{"formula": "Cu6Sn5 with Al substituted for 3 of the 10 Sn atoms", "xc": "r²SCAN", "ΔV/V on formation from the elements [%]": -3.68, "formation energy (E_form) [eV/atom]": -0.0677, "E_hull (compound itself excluded from the hull) [eV/atom]": 0.0589}
{"formula": "cubic Rh6La2P", "sg": "Fm-3m", "xc": "r2SCAN, harmonic, at constant volume", "r2SCAN harmonic phonon heat capacity at 298 K [J/(mol K)]": 212.4}
{"formula": "CoPd", "case": "(0001) film, about 8 Å thick ({111} on the underlying cubic axes), with Ag for the outermost Pd", "xc": "PBEsol+DMFT", "electronic heat capacity coefficient [mJ/(mol K²)]": 24.14}
{"formula": "Mg2Al", "sg": "Cmcm", "xc": "r²SCAN", "formation energy relative to the convex hull [meV per atom]": 41, "E_coh per atom [eV per atom]": 2.31, "density of states at the Fermi level [per eV per atom]": 0.43, "unrenormalized Sommerfeld coefficient γ0 [mJ/(mol K²)]": 3.06, "calculated density [g cm⁻³]": 2.09}